compound  symmetry  case  theory  remark  result
Ti6HfIn  Amm2  -  LAK  -  density of states within about 0.4 eV of the Fermi level 0.979 states/eV per atom
PdAl2  Fm-3m  Sn substituting for Pd, 1 in 16  LDA  doubtful  density of states within about 0.4 eV of the Fermi level 0.345 states/eV per atom
cubic FeIr3  No. 221  +1.6% uniaxial strain along [001]  r²SCAN  -  density of states within about 0.4 eV of the Fermi level 0.942 states/eV per atom; largest spin moment on one atom 3.199 μB; energy relative to the unstrained cell 2.978 meV/atom; uniaxial stress, positive in tension 4.320 GPa
cubic ordered PdIn1.5Ga0.5  No. 224  -  mBEEF  doubtful  density of states within about 0.4 eV of the Fermi level 0.327 states/eV per atom